Calculations on GaAlGeSiAs2 [P63mc, No. 186] with HSE06 hybrid DFT yield a minimum direct CB1–CB2 splitting near the CBM (HSE06, up to 5 eV) of 0.00 eV and a HSE06-calculated limited DOS effective mass of electrons of 2.18 m_0.